Crystal & Symmetry & System & Theory & Remark & Result & lab value \\
\hline
Zn$_2$Si$_2$P$_3$Sb & C2 & - & DFT-PBEsol & - & heat of formation -0.19 eV atom⁻¹ & - \\
MoIn$_6$O$_{12}$ & R$\bar{3}$ & manganese-on-indium substitution (Mn$_{\mathrm{In}}$) & DFT-HSE06 & further charges may be stable & ε(1+/0) − E$_v$ 1.60 eV; E$_c$ − ε(1+/0) 2.07 eV & - \\
AlKH$_4$ & P4/mmm & - & DFT-r2SCAN & - & density 1.64 g/cm³; energy above the lowest-energy combination of other phases 37 meV atom⁻¹; crystal binding energy relative to isolated atoms 2.53 eV atom⁻¹ & AlKH4 (Pnma): density 1.24 g/cm³ \\
C$_8$H$_5$Mn$_2$NO$_8$ & P$\bar{1}$ & - & r2SCAN+rVV10 & - & mean Bader basin volume V$_{Bader}$ of N 11.8 Å³; mean Bader basin volume V$_{Bader}$ of H 3.7 Å³; mean Bader basin volume V$_{Bader}$ of Mn 10.3 Å³; mean Bader basin volume V$_{Bader}$ of C 7.2 Å³; mean Bader basin volume V$_{Bader}$ of O 16.1 Å³ & - \\
Cr3Si & Pm-3n & (110) surface, ending in half a plane of Cr over Cr and Si & DFT-r2SCAN & - & average surface stress (f$_{xx}$ + f$_{yy}$)/2 (positive in tension) -2.1 N/m & - \\
Bi2ZnPdO6 & R3 & holes & r2SCAN+SOC & The undoped crystal's own electrons and holes change the coefficient by 10 μV/K or more up to 10¹⁸ per cm³ at 600 K and up to 10¹⁹ at 900 K, and the second set's often at heavier doping and lower temperature too. Those values, of which some even have their sign reversed, hang on the gap, and on giving electrons and holes the same relaxation time. r2SCAN usually makes a gap too narrow. HSE06 gives these bands a gap of 1.74 eV & Seebeck coefficient (1e+18 cm⁻³ doping, 300 K) 720 μV K⁻¹; Seebeck coefficient (1e+19 cm⁻³ doping, 300 K) 523 μV K⁻¹; Seebeck coefficient (1e+20 cm⁻³ doping, 300 K) 330 μV K⁻¹; Seebeck coefficient (1e+21 cm⁻³ doping, 300 K) 160 μV K⁻¹ & - \\
V$_3$IrO$_9$ & C2/c & (001) face, outermost layer a half-occupied layer of IrO, subsurface O, from the bulk band edges & r2SCAN+U & - & E$_{vac}$ − E$_{VBM}$ 6.33 eV & - \\
Pt$_3$Zn/Ge(100) stack & - & - & r2SCAN with HSE06 band edges & this method failed its lab check & Schottky barrier Φ$_n$ 0.65 eV; Schottky barrier Φ$_p$ 0.01 eV & - \\